DFT results

MgHg4Te5 (I-4m2)
functional: r²SCAN+rVV10
density: 7.05 g/cm³
energy above competing phases: 7 meV/atom
cohesive energy: 2.04 eV/atom

tetragonal Li4Tl3Pb (I4/mmm)
functional: r²SCAN
density: 8.36 g/cm³
energy above competing phases: 0 meV/atom
cohesive energy: 2.19 eV/atom
states at Fermi level: 0.36 per eV per atom

tetragonal Ba3PdAu2Al9 (P4/nmm)
functional: r²SCAN
density: 5.61 g/cm³
energy above competing phases: 34 meV/atom
cohesive energy: 3.79 eV/atom
states at Fermi level: 0.45 per eV per atom

orthorhombic LaY2O4 (Cmcm)
functional: r²SCAN
density: 6.10 g/cm³
energy above competing phases: 92 meV/atom
cohesive energy: 6.91 eV/atom
states at Fermi level: 0.15 per eV per atom

cubic Co3Al (Fm-3m)
functional: r²SCAN
density: 7.48 g/cm³

monoclinic Zr5O2 (C2/c)
functional: r²SCAN+rVV10
density: 6.83 g/cm³
energy above competing phases: 6 meV/atom
cohesive energy: 6.84 eV/atom
states at Fermi level: 0.34 per eV per atom

tetragonal CrGe2 (I4/mmm)
functional: r²SCAN
density: 7.11 g/cm³
energy above competing phases: 212 meV/atom
cohesive energy: 3.54 eV/atom
states at Fermi level: 0.47 per eV per atom

trigonal Sn3S2Se2Te2 (P3m1)
functional: r²SCAN+D3(BJ)
density: 5.666 g/cm³
mean distance to the nearest neighbour: 2.722 Å
lattice constant a: 3.857 Å
lattice constant c: 18.96 Å
mean distance from the Sn site to its 6 nearest neighbours: 2.750 Å

rhombohedral Mg13Sb9 (R-3m)
functional: r²SCAN+rVV10
density: 3.24 g/cm³
energy above competing phases: 109 meV/atom
cohesive energy: 2.59 eV/atom

tetragonal Ag4HfTe4 (I-42m)
functional: r²SCAN+rVV10
density: 6.97 g/cm³
energy above competing phases: 60 meV/atom
cohesive energy: 3.59 eV/atom

hexagonal Co2Sn2Ge (P6/mmm), ISPIN = 1
functional: r²SCAN
density: 7.51 g/cm³
cohesive energy: 3.95 eV/atom
states at Fermi level: 0.402 per eV per atom

Hf(TeO3)2 (P21)
functional: r²SCAN+rVV10
density: 6.38 g/cm³
energy above competing phases: 30 meV/atom
cohesive energy: 5.22 eV/atom

tetragonal Co11AuGa24 (I4/mmm)
functional: r²SCAN
density: 7.74 g/cm³
energy above competing phases: 45 meV/atom
cohesive energy: 3.59 eV/atom
states at Fermi level: 0.45 per eV per atom

tetragonal ZnCu2Al3 (P4/mmm)
functional: r²SCAN
density: 5.429 g/cm³
mean distance to the nearest neighbour: 2.619 Å
lattice constant a: 3.252 Å
lattice constant c: 7.907 Å
mean distance from the Zn site to its 10 nearest neighbours: 2.660 Å

amorphous Si58Zn27La15 oxide
functional: r²SCAN+rVV10
remark: a learned potential made the glass
density: 3.77 g/cm³

orthorhombic YMg4Pd (Cmcm)
functional: r²SCAN
density: 3.57 g/cm³
energy above competing phases: 33 meV/atom
cohesive energy: 2.84 eV/atom
states at Fermi level: 0.54 per eV per atom